Simulation summary

Q: What does PBE give for InCdS<sub>2</sub>Br (C2/m)?
A: The cell volume is 505.3 Å³, the number of formula units Z is 4 and the volume per atom is 25.27 Å³.

Q: What does PBE give for VSi (Cmmm)?
A: The cell volume (4 atoms) is 52.04 Å³.

Task: estimate the r2SCAN+rVV10 result for Hg<sub>2</sub>Ra<sub>9</sub>Se<sub>9</sub> (I4/mmm).
Answer: cell volume 4568 Å³, number of formula units Z 6 and volume per atom 38.07 Å³

Task: estimate the GFN1-xTB (tight binding) result for ordered Si<sub>0.5</sub>Sn<sub>0.5</sub> (Fm-3m).
Answer: cell volume (8 atoms) 157.1 Å³

Task: estimate the PBE result for tantalum monophosphide (I4<sub>1</sub>md).
Answer: cell volume 127.2 Å³, number of formula units Z 4 and volume per atom 15.89 Å³

Task: estimate the r2SCAN result for ZrGeSi2O8 (P3).
Answer: cell volume (Z = 1) 224.3 Å³ and volume per atom 18.69 Å³

Q: What does r2SCAN give for Al<sub>2</sub>GaSc<sub>3</sub>N<sub>6</sub> (Cm)?
A: The cell volume is 292.6 Å³ and the number of atoms in the cell is 24.

Task: estimate the r2SCAN result for Al<sub>3</sub>ZnO<sub>5</sub> (P6<sub>3</sub>mc).
Answer: cell volume (Z = 2) 193.5 Å³